tetragonal Cu2 Fe1 Ga4 (I4/mmm), (100) in-plane biaxial strain of -3% by HSE06 -> frequency of the lowest Γ-point optical mode (negative values denote imaginary frequencies) 68.89 cm^-1